compound & space group & functional & result \\
\hline
Sr5Ga6 & Cmmm & DFT-r2SCAN & C$_{44}$ 24.5 GPa; C$_{55}$ 27.4 GPa; C$_{66}$ 20.1 GPa \\
Sr$_2$PdH$_4$ & Pnma & DFT-r2SCAN & C$_{11}$ 87.1 GPa; C$_{12}$ 28.3 GPa; C$_{13}$ 30.9 GPa; C$_{22}$ 92.0 GPa; C$_{23}$ 27.1 GPa; C$_{33}$ 88.9 GPa \\
Au$_3$In$_4$ & C2/m & DFT-r2SCAN & C$_{44}$ 26.8 GPa; C$_{55}$ 26.5 GPa; C$_{66}$ 10.6 GPa; C$_{15}$ -4.0 GPa; C$_{25}$ 2.3 GPa; C$_{35}$ 0.1 GPa \\
Cs$_2$HAsO$_4$·2H$_2$O & P2$_1$/c & DFT-r2SCAN & C$_{44}$ 12.9 GPa; C$_{55}$ 15.5 GPa; C$_{66}$ 6.3 GPa; C$_{15}$ 9.1 GPa; C$_{25}$ -2.2 GPa; C$_{35}$ 6.6 GPa \\
Zn$_4$TeSe$_2$S & I$\bar{4}$2m & DFT-r2SCAN & C$_{11}$ 88.5 GPa; C$_{12}$ 50.6 GPa; C$_{13}$ 51.1 GPa; C$_{33}$ 88.3 GPa; C$_{44}$ 41.6 GPa; C$_{66}$ 40.5 GPa \\
MnPd$_3$Pt$_3$ & R$\bar{3}$ & DFT-r2SCAN & C$_{15}$ 18.6 GPa \\
LaCu2GaGe & P4/nmm & DFT-r2SCAN & C$_{11}$ 185 GPa; C$_{12}$ 39.3 GPa; C$_{13}$ 75.0 GPa; C$_{33}$ 146 GPa; C$_{44}$ 69.1 GPa; C$_{66}$ 47.2 GPa \\
BaMg$_5$Pd$_2$ & Immm & DFT-r2SCAN & C$_{44}$ 15.7 GPa; C$_{55}$ 19.9 GPa; C$_{66}$ 27.1 GPa \\
Ag$_2$CuPO$_4$ & P1 & DFT-r2SCAN & C$_{45}$ 11.6 GPa; C$_{46}$ -4.2 GPa; C$_{56}$ -4.6 GPa \\
PbFeIO$_6$ & P312 & DFT-r2SCAN & C$_{11}$ 205 GPa; C$_{12}$ 108 GPa; C$_{13}$ 59.4 GPa; C$_{33}$ 109 GPa; C$_{44}$ 39.8 GPa; C$_{15}$ -16.7 GPa \\
ScI$_3$ & R$\bar{3}$ & r²SCAN+rVV10 & C$_{11}$ 36.7 GPa; C$_{12}$ 9.7 GPa; C$_{13}$ 4.6 GPa; C$_{33}$ 23.4 GPa; C$_{44}$ 6.3 GPa; C$_{14}$ 0.1 GPa \\
GeSiS$_3$ & P2$_1$/c & r²SCAN+rVV10 & C$_{44}$ 19.1 GPa; C$_{55}$ 16.2 GPa; C$_{66}$ 13.6 GPa; C$_{15}$ -2.6 GPa; C$_{25}$ 4.4 GPa; C$_{35}$ -19.6 GPa \\
MnCr2S4 & C2/m & DFT-r2SCAN & C$_{44}$ 44.3 GPa; C$_{55}$ 41.9 GPa; C$_{66}$ 43.3 GPa; C$_{15}$ -7.1 GPa; C$_{25}$ -6.8 GPa; C$_{35}$ -8.4 GPa \\
La$_8$AsP$_3$Se$_4$ & R$\bar{3}$m & r²SCAN+rVV10 & C$_{11}$ 131 GPa; C$_{12}$ 40.2 GPa; C$_{13}$ 57.4 GPa; C$_{33}$ 110 GPa; C$_{44}$ 61.1 GPa; C$_{14}$ -23.8 GPa \\
pseudowollastonite (CaSiO$_3$) & C2/c & DFT-r2SCAN & C$_{44}$ 69.0 GPa; C$_{55}$ 70.8 GPa; C$_{66}$ 42.1 GPa; C$_{15}$ 4.3 GPa; C$_{25}$ 3.2 GPa; C$_{35}$ -4.6 GPa \\
Mg$_5$RhAu$_6$ & Immm & DFT-r2SCAN & C$_{11}$ 159 GPa; C$_{12}$ 110 GPa; C$_{13}$ 57.6 GPa; C$_{22}$ 113 GPa; C$_{23}$ 101 GPa; C$_{33}$ 153 GPa \\
C20H20N4O18Tb2 & P-1 & r²SCAN+rVV10 & C$_{24}$ 3.7 GPa; C$_{25}$ 2.4 GPa; C$_{26}$ 14.5 GPa; C$_{34}$ -8.8 GPa; C$_{35}$ -4.5 GPa; C$_{36}$ 9.2 GPa \\
CsPt2Te3 & R-3m & r²SCAN+rVV10 & C$_{11}$ 75.5 GPa; C$_{12}$ 26.2 GPa; C$_{13}$ 15.0 GPa; C$_{33}$ 24.4 GPa; C$_{44}$ 10.1 GPa; C$_{14}$ -2.1 GPa \\
Cu$_2$GeS$_3$ & Fdd2 & DFT-r2SCAN & C$_{11}$ 138 GPa; C$_{12}$ 38.7 GPa; C$_{13}$ 66.7 GPa; C$_{22}$ 144 GPa; C$_{23}$ 66.7 GPa; C$_{33}$ 113 GPa \\
V4AlC2 & Cmcm & DFT-r2SCAN & C$_{44}$ 90.9 GPa; C$_{55}$ 161 GPa; C$_{66}$ 191 GPa \\
SrMg$_3$Pd$_2$ & P6/mmm & DFT-r2SCAN & C$_{11}$ 83.1 GPa; C$_{12}$ 39.9 GPa; C$_{13}$ 45.2 GPa; C$_{33}$ 94.2 GPa; C$_{44}$ 28.6 GPa \\
Ba$_2$Ag$_5$Zn$_5$ & Amm2 & DFT-r2SCAN & C$_{11}$ 85.0 GPa; C$_{12}$ 38.3 GPa; C$_{13}$ 47.8 GPa; C$_{22}$ 80.9 GPa; C$_{23}$ 40.8 GPa; C$_{33}$ 85.5 GPa \\
Rb$_2$HAsO$_4$·2H$_2$O & P2$_1$/c & DFT-r2SCAN & C$_{11}$ 33.5 GPa; C$_{12}$ 18.9 GPa; C$_{13}$ 23.3 GPa; C$_{22}$ 47.2 GPa; C$_{23}$ 27.1 GPa; C$_{33}$ 37.8 GPa \\
CsCl-type TiTc & - & DFT-r2SCAN & C$_{11}$ 366 GPa; C$_{12}$ 142 GPa; C$_{44}$ 54.1 GPa \\
Y4ScAg5 & P4/mmm & DFT-r2SCAN & C$_{11}$ 107 GPa; C$_{12}$ 58.9 GPa; C$_{13}$ 58.1 GPa; C$_{33}$ 111 GPa; C$_{44}$ 34.8 GPa; C$_{66}$ 36.8 GPa \\
FeRuTe4 & P2/m & DFT-r2SCAN & C$_{46}$ 5.2 GPa \\
Y3CoNi2 & P4/mmm & DFT-r2SCAN & C$_{11}$ 160 GPa; C$_{12}$ 47.8 GPa; C$_{13}$ 44.1 GPa; C$_{33}$ 165 GPa; C$_{44}$ 36.2 GPa; C$_{66}$ 39.6 GPa \\
Ca$_3$BCNCl$_2$ & Pnma & DFT-r2SCAN & C$_{11}$ 82.4 GPa; C$_{12}$ 29.5 GPa; C$_{13}$ 45.9 GPa; C$_{22}$ 115 GPa; C$_{23}$ 31.7 GPa; C$_{33}$ 134 GPa \\
ZrSe$_5$ & Cmcm & r²SCAN+rVV10 & C$_{44}$ 1.8 GPa; C$_{55}$ 36.3 GPa; C$_{66}$ 6.3 GPa \\
Ba$_2$Cu$_2$S$_3$ & C2/m & r²SCAN+rVV10 & C$_{46}$ 0.0 GPa \\
Rh$_2$ZnAl & Pmma & DFT-r2SCAN & C$_{44}$ 118 GPa; C$_{55}$ 77.5 GPa; C$_{66}$ 118 GPa \\
Sc$_2$Hf$_2$N$_3$ & C2/m & DFT-r2SCAN & C$_{46}$ 14.1 GPa \\